Simulation summary

We ran r2SCAN+U on CsTl2V3F12 (R-3m) and found that its unit cell volume (hexagonal axes) is 921.8 Å³, its number of atoms in the cell is 54 and its volume per atom is 17.07 Å³. When AgKCs2F6 double perovskite is calculated with DFT-PBE, the unit cell volume is 832.0 Å³ and the number of formula units Z is 4. We ran PET-OMat-S (machine-learned potential) on Mg3HgS3Se (Amm2) and found that its unit cell volume is 399.1 Å³, its number of atoms in the cell is 16 and its volume per atom is 24.94 Å³. When AlZr2N (No. 166) is calculated with DFT-r2SCAN, the unit cell volume (hexagonal axes, 12 atoms) is 196.9 Å³. We ran PET-OMat-S (machine-learned potential) on Sc2Ni2N3Br3 (P-6m2) and found that its unit cell volume is 167.0 Å³ and its number of atoms in the cell is 10. When ErNaGeO4 (No. 62) is calculated with DFT-r2SCAN, the unit cell volume (28 atoms) is 378.6 Å³. We ran AM05 on Sn2GeSiO8 (No. 12) and found that its unit cell volume (24 atoms) is 250.3 Å³. We ran DFT-r2SCAN on MnNiAl2 (I4/mmm) and found that its unit cell volume (Z = 2) is 101.9 Å³. When Zr2GeO2 (No. 2) is calculated with DFT-r2SCAN, the unit cell volume (Z = 8) is 626.0 Å³. When Co3Fe2Ge (No. 164) is calculated with DFT-r2SCAN, the unit cell volume (Z = 1) is 69.54 Å³. When Al7Ru8Ta2Ti (No. 65) is calculated with DFT-r2SCAN, the unit cell volume is 509.0 Å³ and the number of atoms in the cell is 36. We ran r2SCAN+D3(BJ)-ATM+SOC on PtOS (P4/nmm) and found that its unit cell volume (6 atoms) is 75.87 Å³ and its volume per atom is 12.65 Å³. When PbRhHfLi (No. 216) is calculated with DFT-PBEsol, the unit cell volume is 268.2 Å³, the number of atoms in the cell is 16 and the volume per atom is 16.76 Å³. We ran DFT-r2SCAN on Ga2LaCa (No. 38) and found that its unit cell volume is 218.2 Å³ and its number of atoms in the cell is 8. We ran rVV10 on AtCl3 (Cmc21) (remark: doubtful: it relaxed to a cell whose proportions differ from the given one's by over 8%) and found that its unit cell volume is 492.9 Å³ and its number of formula units Z is 4. We ran DFT-r2SCAN on Cd4Sn2Se3Te3 (No. 8) and found that its unit cell volume is 787.2 Å³ and its number of atoms in the cell is 24.